First-principles data

When a nanosheet of Mn2SSe2 is calculated with HSE12s, the mean density of states in a window of roughly ±0.2 eV centred on E_F is 0.235 states/eV per atom, the spin polarisation near the Fermi level is 100 % and the highest spin magnetic moment among all atomic sites is 4.351 Bohr magnetons. We ran r2SCAN on La2NiGa7 [P-4m2] and found that its V_zz(La) is -4.24 ×10²¹ V/m², its (V_xx − V_yy)/V_zz at the La site is 0.55, its absolute value of the nuclear quadrupole coupling constant of lanthanum is 21.1 MHz, its position of the highest-frequency peak in the lanthanum NQR spectrum is 4.38 MHz, its V_zz(Ni) is -1.26 ×10²¹ V/m² and its (V_xx − V_yy)/V_zz at the Ni site is 0.00. When Mg_Ga in ZnInGaO4 [R3m] (Δμ at the growth limit of lowest defect ΔH_f) is calculated with r2SCAN with HSE06 band edges (remark: further charges may be stable), the defect formation energy at mid-gap is 0.72 eV. We ran r2SCAN with spin–orbit coupling on Ag2Cr3SbS8 [R-3m] and found that its Ag orbital magnetic moment (spin quantization axis along c) is 0.003 Bohr magnetons and its μ_orb of Ag (spins ∥ a) is 0.000 Bohr magnetons. Experiment gives Al (Fm-3m) a band gap of 0 eV (a metal, no gap). We ran r2SCAN on Al [Im-3m] and found that its calculated bandgap energy is 0.00 eV. When amorphous Fe75B18Ta7 is calculated with r2SCAN (remark: a learned potential made the glass), the dens. is 8.46 g/cc. We ran r2SCAN+rVV10 shifted to the HSE06 gap on ZnSn2F6 [C2/m] and found that its energy at which direct absorption first reaches 1 per micrometre is 4.95 eV, its calculated offset of the absorption onset above the band gap is 0.37 eV, its energy at which direct absorption first reaches 10 per micrometre is 5.28 eV, its direct optical absorption coefficient α at λ = 589 nm is 0.00 per μm and its ideal solar cell efficiency for a 0.5 μm thick absorber with direct absorption only is 0.0 %. When Cu3In3Pb2Sn [P3m1] is calculated with r2SCAN, the mass per unit volume is 8.78 g/cc, the cohesive energy of the solid is 3.06 eV atom⁻¹ and the electronic density of states at the Fermi level N(E_F) is 0.365 per eV per atom. We ran MACE-MPA-0 (machine-learned potential) on Ni7Pt2 [P-62m] and found that its arithmetic mean of the Voigt and Reuss shear moduli is 45.62 GPa, its E_Hill is 127.3 GPa, its elastic tensor component C11 is 279.9 GPa, its elastic tensor component C12 is 195.0 GPa, its elastic tensor component C13 is 128.0 GPa and its elastic tensor component C33 is 368.0 GPa. When HgCd3Te4 [I-42m] is calculated with r2SCAN+rVV10 and r2SCAN, the wavenumber of the most intense Raman band is 122 cm^-1, the percent area of the most intense Raman band is 35, the scattering efficiency of the strongest Raman line is 300 ×10⁻⁹ per cm per sr, the Raman efficiency (total) is 850 ×10⁻⁹ per cm per sr and the directionally averaged high-frequency permittivity is 8.69. We ran r2SCAN on ScFe2P2 [I4/mmm] and found that its stiffness coefficient c11 is 377 GPa, its stiffness coefficient c12 is 122 GPa, its stiffness coefficient c13 is 104 GPa, its stiffness coefficient c33 is 320 GPa, its stiffness coefficient c44 is 118 GPa and its stiffness coefficient c66 is 154 GPa. We ran r2SCAN+U on RbTlUCl6 [P-31c] and found that its E_f is -1.96 eV atom⁻¹. We ran Boltzmann equation in r2SCAN+rVV10 on ordered Sn0.375Ge0.5Si0.125 [P-43m] (temperature: 300) and found that its average κ_lat (r2SCAN+vdW, 300 K) is 26.4 W m⁻¹ K⁻¹, its smallest principal value of the lattice thermal conductivity tensor at 300 K from the Boltzmann transport equation with r²SCAN is 26.42 W m⁻¹ K⁻¹, its anisotropy factor κ_lat(max)/κ_lat(min) at T = 300 K from the BTE with the r2SCAN meta-GGA is 1.00, its mean relative phonon linewidth at 300 K (BTE, r2SCAN) is 0.45 % and its wave-like tunneling fraction of the lattice thermal conductivity at 300 K from the Boltzmann transport equation with r2SCAN is 0.52 %. When ordered Th7Hf3.5Ti0.5O22 [P1] is calculated with r2SCAN, the E_f is -4.00 eV atom⁻¹. We ran HSEsol on L1₂-ordered Pt3Ag (+1.6% uniaxial strain parallel to [001]) and found that its calculated bandgap energy is 0.00 eV. We ran r2SCAN on SrMgGaGe2 [I-4m2] and found that its bare intraband plasma frequency ħω_p is 4.53 eV, its minimum unscreened plasma energy over polarizations is 3.17 eV, its energy of the lowest plasmon mode is 13.36 eV, its absorptance averaged over the solar spectrum in the opaque limit is 48 %, its luminous transmittance of a 10 nm thick film is 20 % and its hyperbolic window width is 0.00 eV.